DFT results

1. monoclinic AgSeO3 in P21/m, no. 11: r2SCAN+rVV10 nearest neighbours (Se–O) 1.69 Å, nearest neighbours (Ag–O) 2.30 Å
2. hexagonal ErMg2(0001) slab in P63/mmc, no. 194, terminated by half a plane of Er over Mg: DFT-r2SCAN work function 3.5 eV
3. tetragonal KIr2Sb2 in I4/mmm, no. 139: r2SCAN+rVV10 magnetic moment 0.0 μB per atom
4. Ag2MgSiTe4 in I-42m, Al on Si's site, in the growth that favours it most: r2SCAN+rVV10 with HSE06 band edges formation energy with Fermi level in mid gap 0.01 eV